Simulation summary

CeCs$_{2}$F$_{6}$ (Cmcm) by r²SCAN+rVV10 => unit cell volume (Z = 4) 679.7 Å³
cobalt monogermanide (P6$_{3}$/mmc) by DFT (PBEsol) => unit cell volume (4 atoms) 63.79 Å³
AuNi$_{3}$Sn$_{2}$ (P-3m1) by hybrid DFT (HSE06) => unit cell volume 88.10 Å³, number of atoms in the cell 6, volume per atom 14.68 Å³
Br$_{2}$IK$_{2}$Na (Immm) by DFT (PBEsol) => unit cell volume 411.1 Å³, number of atoms in the cell 12
Ag2InSn (P-6m2) by DFT (PBE) => unit cell volume (Z = 1) 88.65 Å³
CaGeO$_{5}$Zr (P-1) by DFT (r2SCAN) => unit cell volume 212.8 Å³, number of formula units Z 2
Ga$_{8}$Si (P222$_{1}$) by DFT (r2SCAN) => unit cell volume 1460 Å³, number of formula units Z 8
PbS$_{3}$Sr$_{2}$ (Immm) by DFT (PBEsol) => unit cell volume 316.2 Å³, number of atoms in the cell 12
Ruddlesden–Popper O$_{7}$Sr$_{3}$V$_{2}$ by DFT (r2SCAN) => unit cell volume 297.4 Å³, number of atoms in the cell 24, volume per atom 12.39 Å³
Co$_{4}$FeMnNi$_{2}$ (P3m1) by DFT (PBEsol) => unit cell volume 83.13 Å³, number of formula units Z 1
TeSeO6 (C2) by MACE-MPA-0+D3(BJ) (machine-learned potential) => unit cell volume 219.0 Å³, number of formula units Z 2, volume per atom 13.69 Å³
Sn5SSeTe3 (I4mm) by DFT (PBE) => unit cell volume (20 atoms) 615.8 Å³, volume per atom 30.79 Å³
Cs$_{2}$F$_{2}$I$_{4}$Pb (I4/mmm) by DFT (r2SCAN) => unit cell volume (Z = 2) 750.8 Å³, volume per atom 41.71 Å³
Bi$_{2}$CaZn (P4/nmm) by DFT (r2SCAN) => unit cell volume 221.9 Å³, number of formula units Z 2
Fe$_{3}$Hf$_{4}$Rh (P4/mmm) by hybrid DFT (HSE06) (remark: doubtful) => unit cell volume (8 atoms) 138.0 Å³
Ti5Ru4Al (P4/mmm) by DFT (r2SCAN) => unit cell volume 147.0 Å³, number of formula units Z 1
γ-indium monoselenide (R3m) by vdW-DF-cx => unit cell volume (hexagonal axes) 353.9 Å³, number of atoms in the cell 12
Cl$_{2}$SeSn$_{2}$ (R-3m) by r²SCAN+rVV10 => unit cell volume (hexagonal axes) 427.2 Å³, number of formula units Z 3
CoFr$_{2}$Li$_{2}$O$_{4}$ (P-1) by r²SCAN+U => unit cell volume (18 atoms) 314.6 Å³, volume per atom 17.48 Å³
InLaTe$_{3}$ (P3m1) by r²SCAN+D3(BJ) => unit cell volume 190.5 Å³, number of atoms in the cell 5, volume per atom 38.09 Å³
magnesium metastannate (P2$_{1}$/m) by BEEF-vdW => unit cell volume (10 atoms) 136.8 Å³
SrAgBi (P63mc) by DFT (r2SCAN) => unit cell volume 181.2 Å³, number of formula units Z 2
CdGaNO (Pna2$_{1}$) by r²SCAN+rVV10 => unit cell volume 214.4 Å³, number of formula units Z 4
Ag2CuGeS4 (I-4) by vdW-DF2 => unit cell volume (Z = 2) 383.6 Å³, volume per atom 23.98 Å³
CSi$_{4}$Sn (Cm) by HSE12s => unit cell volume (Z = 2) 221.9 Å³
Ge$_{2}$La$_{3}$Ni$_{2}$ (Immm) by r²SCAN+rVV10 => unit cell volume 327.2 Å³, number of atoms in the cell 14
Mo$_{3}$Rh (P6$_{3}$/mmc) by r²SCAN+SOC => unit cell volume 121.5 Å³, number of formula units Z 2, volume per atom 15.19 Å³
Ni3Fe2GeO8 (R-3m) by r²SCAN+U => unit cell volume (hexagonal axes) 428.4 Å³, number of atoms in the cell 42, volume per atom 10.20 Å³
AlMg$_{2}$Y (P4/mmm) by DFT (r2SCAN) => unit cell volume 91.64 Å³, number of atoms in the cell 4
C$_{11}$Co$_{4}$NZr$_{12}$ (Pmmm) by DFT (PBEsol) => unit cell volume (28 atoms) 355.6 Å³, volume per atom 12.70 Å³
Ba$_{2}$CaOPb (P4/mmm) by DFT-LDA => unit cell volume 140.0 Å³, number of atoms in the cell 5, volume per atom 28.00 Å³
Mo$_{2}$S$_{6}$W (Cm) by PET-OMAD-S+D3(BJ) (machine-learned potential) => unit cell volume (Z = 2) 292.6 Å³, volume per atom 16.26 Å³